Formula; Space group; Method; Result
SrCrO2; P4/mmm; PBE0; "theoretical smallest direct band-gap energy Eg,dir 3.27 eV; ρ 5.24 g/cm^3"
tetragonal Ga₂N₄SiZn; I-42m; HSE06; "theoretical smallest direct band-gap energy Eg,dir 3.94 eV; ρ 5.56 g/cm^3; E_compound − E_competing phases 13 meV per atom"
trigonal lithium manganese tungsten chloride (LiMnWCl₆); P312; r²SCAN; theoretical smallest direct band-gap energy Eg,dir 2.25 eV
monoclinic scandium molybdenum oxide (ScMoO₄); C2/m; HSE06; theoretical smallest direct band-gap energy Eg,dir 1.99 eV
tetragonal cesium silver palladium chloride (Cs₂AgPdCl₅); P4/mmm; HSE06; theoretical smallest direct band-gap energy Eg,dir 2.35 eV
orthorhombic calcium magnesium phosphide (Ca₂MgP₂); Cmc2₁; HSE06; theoretical smallest direct band-gap energy Eg,dir 2.35 eV
trigonal I₂KSbSr₂; P-3m1; HSE06; theoretical smallest direct band-gap energy Eg,dir 1.95 eV
ZrNF; P-3m1; r2SCAN+rVV10; theoretical smallest direct band-gap energy Eg,dir 2.63 eV